Re2CoGa (F-43m)
functional: PBEsol+SOC
net moment: 0.43 μB/atom

BaY2S4 (Pnma)
functional: r²SCAN
net moment: 0.00 μB/atom